Y<sub>2</sub>NiP (space group #38)
functional: PBEsol+DMFT
Sommerfeld coefficient γ: 7.404 mJ/(mol K²)

MnFe<sub>3</sub>Al<sub>2</sub>B<sub>4</sub> (space group #8)
functional: PBEsol+DMFT
Sommerfeld coefficient γ: 64.26 mJ/(mol K²)

Cr<sub>6</sub>SnSi (space group #200)
functional: PBEsol+DMFT
Sommerfeld coefficient γ: 17.232 mJ/(mol K²)

TiAu, (100) thin film, t ≈ 14 Å, outermost Au atoms replaced with Ag
functional: PBEsol+DMFT
Sommerfeld coefficient γ: 14.158 mJ/(mol K²)